Crystal  Symmetry  System  Functional  Result  experiment
yttrium iron boride YFeB  P4/nmm  -  r2SCAN+rVV10  ρ 5.47 g cm⁻³  -
β-HgS  F-43m  -0.5% uniaxial strain along [001]  r2SCAN  ρ 7.420 g cm⁻³; nearest-neighbor distance averaged over all atoms 2.567 Å; minimum distance from Hg to its nearest neighbors 2.567 Å; largest Hg–ligand distance in the first coordination shell 2.567 Å; average strain perpendicular to the loading direction 0.223 %  unstrained HgS (zincblende, F-43m): density 7.7 g/cm³ (300 K)
Li2PbSiO4  I-42m  -  r2SCAN  ρ 5.66 g cm⁻³; formation energy ΔEcp relative to the most competing phases 36 meV per atom; cohesive energy per atom 5.06 eV per atom  -
barium scandium aluminum oxide Ba7Sc6Al2O19  P63/mmc  -  r2SCAN  ρ 5.13 g cm⁻³  -
barium lanthanum fluoride BaLaF5  C2/c  -  r2SCAN  ρ 5.33 g cm⁻³; formation energy ΔEcp relative to the most competing phases 30 meV per atom; cohesive energy per atom 5.83 eV per atom  -
CuMg30BSe32  P-43m  -  HSEsol  ρ 3.42 g cm⁻³; formation energy ΔEcp relative to the most competing phases 56 meV per atom  -
amorphous Si86Al14 oxynitride with 28% N  -  -  a learned potential  mass density 2.574 g cm⁻³; atom density 77.188 atoms/nm³; ⟨CN_cation⟩ 4.010  -
scandium iridium aluminum silicide Sc3IrAl3Si2  P-62m  -  r2SCAN  ρ 5.02 g cm⁻³; formation energy ΔEcp relative to the most competing phases -48 meV per atom; cohesive energy per atom 5.30 eV per atom; total DOS at the Fermi energy 0.28 per eV per atom  -